DFT results

Compound, Space group, Functional, Result
SnNiSc, No. 189, MACE-MPA-0 (machine-learned potential), unit cell volume 161.8 Å³; number of formula units Z 3; volume per atom 17.98 Å³
In2ZnTe4, No. 82, vdW-DF-cx, unit cell volume 461.9 Å³; number of formula units Z 2
AlSr3Na3As4, No. 186, r2SCAN+rVV10, conventional cell volume 596.9 Å³; number of formula units Z 2
AlInMnSe4, No. 82, r2SCAN+rVV10, unit cell volume (14 atoms) 370.0 Å³
beta-PrZnPO, R-3m, DFT-r2SCAN, "unit cell volume (hexagonal axes, 24 atoms) 435.4 Å³; volume per atom 18.14 Å³"
BiLaO2Se, No. 11, DFT-r2SCAN, conventional cell volume (10 atoms) 212.2 Å³
Sc6Ga2N, Fm-3m, DFT-r2SCAN, unit-cell volume 679.0 Å³; number of formula units Z 4
stannite Cu2MnSnS4, I-42m, MACE-MPA-0 (machine-learned potential), volume of the conventional unit cell (16 atoms) 329.5 Å³